According to r2SCAN meta-GGA, MgAgAs-type NiLuSb has a heat capacity at 50 K and constant volume of 24.0 J/(mol K), a heat capacity at 100 K and constant volume of 52.5 J/(mol K), a heat capacity at 200 K and constant volume of 68.1 J/(mol K), a heat capacity at 298 K and constant volume of 71.7 J/(mol K), a heat capacity at 600 K and constant volume of 74.1 J/(mol K) and a heat capacity at 1000 K and constant volume of 74.4 J/(mol K).
According to r2SCAN meta-GGA, TbCo2B2 (space group I4/mmm) has a heat capacity at 50 K and constant volume of 16.0 J/(mol K), a heat capacity at 100 K and constant volume of 42.0 J/(mol K), a heat capacity at 200 K and constant volume of 77.5 J/(mol K), a heat capacity at 298 K and constant volume of 96.5 J/(mol K), a heat capacity at 600 K and constant volume of 116.0 J/(mol K) and a heat capacity at 1000 K and constant volume of 121.5 J/(mol K).
At the r2SCAN meta-GGA level, CaCO3-IIIb (space group P-1) shows a heat capacity at 50 K and constant volume of 13.5 J/(mol K), a heat capacity at 100 K and constant volume of 39.0 J/(mol K), a heat capacity at 200 K and constant volume of 65.5 J/(mol K), a heat capacity at 298 K and constant volume of 79.5 J/(mol K), a heat capacity at 600 K and constant volume of 103.5 J/(mol K) and a heat capacity at 1000 K and constant volume of 115.0 J/(mol K). When CaCO3 (calcite, R-3c) is measured, the heat capacity is 85 J/(mol K) (298 K).
At the r2SCAN+rVV10 level, SrAt2 (space group P-3m1) shows a heat capacity at 50 K and constant volume of 53.7 J/(mol K), a heat capacity at 100 K and constant volume of 67.8 J/(mol K), a heat capacity at 200 K and constant volume of 72.9 J/(mol K), a heat capacity at 298 K and constant volume of 74.1 J/(mol K), a heat capacity at 600 K and constant volume of 74.7 J/(mol K) and a heat capacity at 1000 K and constant volume of 74.7 J/(mol K).
At the r2SCAN meta-GGA level, RuAlO4 (space group P21/c, #14) shows a heat capacity at 50 K and constant volume of 5.4 J/(mol K), a heat capacity at 100 K and constant volume of 27.0 J/(mol K), a heat capacity at 200 K and constant volume of 73.8 J/(mol K), a heat capacity at 298 K and constant volume of 103.2 J/(mol K), a heat capacity at 600 K and constant volume of 135.0 J/(mol K) and a heat capacity at 1000 K and constant volume of 144.0 J/(mol K).
According to r2SCAN+U+rVV10, Co(HSeO3)2·2H2O (space group P21/c, #14) has a heat capacity at 50 K and constant volume of 49 J/(mol K), a heat capacity at 100 K and constant volume of 110 J/(mol K), a heat capacity at 200 K and constant volume of 192 J/(mol K), a heat capacity at 298 K and constant volume of 245 J/(mol K), a heat capacity at 600 K and constant volume of 323 J/(mol K) and a heat capacity at 1000 K and constant volume of 360 J/(mol K).
At the r2SCAN meta-GGA level, Al2Sc6O (space group Fm-3m, #225) shows a heat capacity at 50 K and constant volume of 37.8 J/(mol K), a heat capacity at 100 K and constant volume of 117.0 J/(mol K), a heat capacity at 200 K and constant volume of 183.6 J/(mol K), a heat capacity at 298 K and constant volume of 204.3 J/(mol K), a heat capacity at 600 K and constant volume of 218.7 J/(mol K) and a heat capacity at 1000 K and constant volume of 222.3 J/(mol K).
According to r2SCAN+rVV10, Sn3BaS6 (space group P21/m, #11) has a heat capacity at 50 K and constant volume of 76 J/(mol K), a heat capacity at 100 K and constant volume of 152 J/(mol K), a heat capacity at 200 K and constant volume of 214 J/(mol K), a heat capacity at 298 K and constant volume of 232 J/(mol K), a heat capacity at 600 K and constant volume of 245 J/(mol K) and a heat capacity at 1000 K and constant volume of 248 J/(mol K).
According to r2SCAN+U, MnH2CPO6 (space group C2/m, #12) has a heat capacity at 50 K and constant volume of 29 J/(mol K), a heat capacity at 100 K and constant volume of 69 J/(mol K), a heat capacity at 200 K and constant volume of 120 J/(mol K), a heat capacity at 298 K and constant volume of 154 J/(mol K), a heat capacity at 600 K and constant volume of 212 J/(mol K) and a heat capacity at 1000 K and constant volume of 241 J/(mol K).
According to r2SCAN+rVV10, defect chalcopyrite Al2CdTe4 (space group I-4, #82) has a heat capacity at 50 K and constant volume of 74.9 J/(mol K), a heat capacity at 100 K and constant volume of 118.3 J/(mol K), a heat capacity at 200 K and constant volume of 153.3 J/(mol K), a heat capacity at 298 K and constant volume of 163.8 J/(mol K), a heat capacity at 600 K and constant volume of 171.5 J/(mol K) and a heat capacity at 1000 K and constant volume of 173.6 J/(mol K).
At the r2SCAN meta-GGA level, Al4GaAgS8 (space group P-42m, #111) shows a heat capacity at 50 K and constant volume of 67 J/(mol K), a heat capacity at 100 K and constant volume of 151 J/(mol K), a heat capacity at 200 K and constant volume of 256 J/(mol K), a heat capacity at 298 K and constant volume of 300 J/(mol K), a heat capacity at 600 K and constant volume of 335 J/(mol K) and a heat capacity at 1000 K and constant volume of 344 J/(mol K).
According to r2SCAN meta-GGA, Er2SiO4S (space group Cmce) has a heat capacity at 50 K and constant volume of 27.2 J/(mol K), a heat capacity at 100 K and constant volume of 70.4 J/(mol K), a heat capacity at 200 K and constant volume of 122.4 J/(mol K), a heat capacity at 298 K and constant volume of 148.8 J/(mol K), a heat capacity at 600 K and constant volume of 181.6 J/(mol K) and a heat capacity at 1000 K and constant volume of 192.0 J/(mol K).
At the r2SCAN meta-GGA level, Sn3O4 (space group Pbam, #55) shows a heat capacity at 50 K and constant volume of 35.0 J/(mol K), a heat capacity at 100 K and constant volume of 70.0 J/(mol K), a heat capacity at 200 K and constant volume of 119.0 J/(mol K), a heat capacity at 298 K and constant volume of 143.5 J/(mol K), a heat capacity at 600 K and constant volume of 165.2 J/(mol K) and a heat capacity at 1000 K and constant volume of 171.5 J/(mol K).
At the r2SCAN meta-GGA level, Sr7CaPd2O12 (space group R32) shows a heat capacity at 50 K and constant volume of 79 J/(mol K), a heat capacity at 100 K and constant volume of 213 J/(mol K), a heat capacity at 200 K and constant volume of 383 J/(mol K), a heat capacity at 298 K and constant volume of 458 J/(mol K), a heat capacity at 600 K and constant volume of 524 J/(mol K) and a heat capacity at 1000 K and constant volume of 539 J/(mol K).
At the r2SCAN meta-GGA level, GaInLa2O6 (space group P21/c, #14) shows a heat capacity at 50 K and constant volume of 37 J/(mol K), a heat capacity at 100 K and constant volume of 95 J/(mol K), a heat capacity at 200 K and constant volume of 171 J/(mol K), a heat capacity at 298 K and constant volume of 205 J/(mol K), a heat capacity at 600 K and constant volume of 236 J/(mol K) and a heat capacity at 1000 K and constant volume of 245 J/(mol K).
At the r2SCAN meta-GGA level, Pt3Ge2 (space group Pnma, #62) shows a heat capacity at 50 K and constant volume of 53.0 J/(mol K), a heat capacity at 100 K and constant volume of 93.0 J/(mol K), a heat capacity at 200 K and constant volume of 115.0 J/(mol K), a heat capacity at 298 K and constant volume of 120.0 J/(mol K), a heat capacity at 600 K and constant volume of 123.5 J/(mol K) and a heat capacity at 1000 K and constant volume of 124.5 J/(mol K).